First-principles data

Q: What does HSE06 give for CaNi2(P2O7)2 (P1)?
A: The calculated min. direct gap is 1.13 eV.

Task: estimate the HSE06 result for Sm3Si6N11 (P4bm) (remark: 4f levels left out).
Answer: calculated min. direct gap 4.21 eV